Calculated properties

We ran r²SCAN on W5O12 (P2_1) (remark: the magnetic order is undecided) and found that its total spin moment per formula unit is 0.63 μB. We ran r²SCAN on La2CoPd3As4 (P-4m2) and found that its magnetic moment is 0.00 μB/formula unit. When Au4In3Sb3 (P3m1) is calculated with r²SCAN, the magnetic moment is 0.00 μB per formula unit. When Ta2NbCo6Ga3 (Immm) is calculated with HSE03 (remark: another spin order may be lower), the magnetic moment per formula unit is 6.11 μB. When C12F12 (P6_3/m) is calculated with r²SCAN+rVV10, the net moment per formula unit is 0.00 μB. When Nb2CrO6 (P4_2/mnm) is calculated with PBE+U (remark: other calculations of this phase find no net moment), the magnetic moment is 4.00 μB per formula unit. We ran r²SCAN on Ag2BaO4 (I41/amd) and found that its net magnetic moment per formula unit is 0.00 μB. We ran r²SCAN on K3Si3B2O10Cl (C2) and found that its magnetic moment per formula unit is 0.00 μB. When Si2ON2 (Cmc21) is calculated with r²SCAN, the magnetic moment per formula unit is 0.00 μB. When nickeline (nickel monoarsenide) (P6_3/mmc) is calculated with GGA-PBEsol, the net moment is 0.00 μB per formula unit. We ran r²SCAN+SOC on GdYIn2Al4 (P4/mmm) (remark: another spin order may be lower) and found that its net magnetic moment per formula unit is 7.04 μB. When TbCoGa4Ge (P4/mmm) is calculated with r²SCAN (remark: 4f moments left out), the net magnetic moment per formula unit is 0.00 μB.